First-principles data

Calculations on hexagonal AuSn3Y5 in P63/mcm, hexagonal with r2SCAN yield an average Bader charge of Y of 1.54 e, an average Bader charge of Au of -1.39 e and an average Bader charge of Sn of -2.11 e.